Computed values

Formula & Space group & Case & Theory & Result \\
\hline
tantalum molybdenum selenide (TaMo$_{3}$Se$_{8}$) & - & neutral Va$_{Se}$ (site 2 of 4) in a sheet, 36-site supercell & DFT (r2SCAN) & height between the outermost atoms 3.388 Å; mean outward shift of the defect site's first shell of neighbours -0.009 Å; largest shift of a host atom 0.134 Å \\
GaAl$_{2}$SbAs$_{2}$ & #119 & - & DFT (PBE) & hole mass (harmonic mean over directions) 0.131 m_e \\
ScPdSn intermetallic & #216 & - & DFT (PBEsol) & volume 21.1 Å³ per atom \\
Sb$_{2}$AsF$_{9}$ & #40 & - & DFT (r2SCAN) & volume 16.6 Å³ per atom \\